CoHf<sub>2</sub>Ge<sub>2</sub> in C2/m; r²SCAN; mean Bader atomic volume of hafnium: 14.5 Å³; mean Bader atomic volume of cobalt: 14.4 Å³; mean Bader atomic volume of germanium: 19.0 Å³
Au<sub>6</sub>Pd<sub>5</sub>Mg in Immm; r²SCAN; mean Bader atomic volume of magnesium: 5.4 Å³; mean Bader atomic volume of palladium: 15.8 Å³; mean Bader atomic volume of gold: 18.5 Å³
ULa<sub>10</sub>S<sub>16</sub> in P-4; r²SCAN; mean Bader atomic volume of lanthanum: 20.7 Å³; mean Bader atomic volume of uranium: 21.1 Å³; mean Bader atomic volume of sulfur: 27.4 Å³
ZnPt<sub>2</sub>Ba<sub>2</sub> in Immm; r²SCAN; mean Bader atomic volume of barium: 26.9 Å³; mean Bader atomic volume of platinum: 28.4 Å³; mean Bader atomic volume of zinc: 19.5 Å³
CsCaBiCl6 in P312; r2SCAN+rVV10; mean Bader atomic volume of cesium: 39.8 Å³; mean Bader atomic volume of calcium: 13.1 Å³; mean Bader atomic volume of bismuth: 20.4 Å³; mean Bader atomic volume of chlorine: 36.3 Å³
Cu<sub>2</sub>TiSc<sub>3</sub> in P4mm; r²SCAN; mean Bader atomic volume of scandium: 15.7 Å³; mean Bader atomic volume of titanium: 17.6 Å³; mean Bader atomic volume of copper: 23.7 Å³
Hf2Pd2Zn3 in C2/m; r²SCAN; mean Bader atomic volume of hafnium: 14.9 Å³; mean Bader atomic volume of palladium: 20.8 Å³; mean Bader atomic volume of zinc: 14.6 Å³
Pa<sub>3</sub>Tl<sub>2</sub>Se<sub>8</sub> in C2/m; r2SCAN+rVV10; mean Bader atomic volume of thallium: 33.0 Å³; mean Bader atomic volume of protactinium: 20.6 Å³; mean Bader atomic volume of selenium: 37.5 Å³
In<sub>5</sub>Zr<sub>4</sub>Sc in P4/mmm; r²SCAN; mean Bader atomic volume of scandium: 13.9 Å³; mean Bader atomic volume of zirconium: 18.5 Å³; mean Bader atomic volume of indium: 26.5 Å³
YScHf2As4 in P2/m; r²SCAN; mean Bader atomic volume of yttrium: 14.8 Å³; mean Bader atomic volume of scandium: 11.5 Å³; mean Bader atomic volume of hafnium: 14.3 Å³; mean Bader atomic volume of arsenic: 28.2 Å³
Mo<sub>6</sub>W<sub>3</sub>Nb<sub>2</sub> in C2/m; r²SCAN; mean Bader atomic volume of niobium: 14.7 Å³; mean Bader atomic volume of tungsten: 17.6 Å³; mean Bader atomic volume of molybdenum: 15.8 Å³
PuSrCsBr<sub>6</sub> in P-31c; r2SCAN+U; mean Bader atomic volume of cesium: 41.4 Å³; mean Bader atomic volume of strontium: 19.8 Å³; mean Bader atomic volume of plutonium: 21.7 Å³; mean Bader atomic volume of bromine: 44.9 Å³